Formula  Symmetry  Functional  Onset of opposite-spin states below the top of the valence band [eV]  Spin splitting between the conduction band edges [eV]
NaSr3Gd(PO4)3F  P-3  DFT (r2SCAN)  0.02  1.23
Cs2La2PaS6  C2/m  r²SCAN+rVV10  2.30  0.07
CuMg30TiO32  P4/mmm  r²SCAN+U  0.01  0.60
RbNpO2(NO3)3  R-3c  r²SCAN+U  0.57  0.52
Cs2PuO2F4  C2/m  r²SCAN+U  0.49  0.38
K2BaPuF8  I-4m2  r²SCAN+U  1.25  1.00
Sr5Cr3O12Cl  P63  r²SCAN+U  2.30  0.89
Ca3CoO6  C2  r²SCAN+U  0.12  0.80
Ca4EuO(BO3)3  Cm  DFT (r2SCAN)  0.52  3.70
RaYbF5  C2/c  DFT (r2SCAN)  0.99  5.14
K4LaCe3S8  R-3m  r²SCAN+rVV10  2.06  0.12
Mg14ZnCrO16  Pmmm  r²SCAN+U  3.44  0.29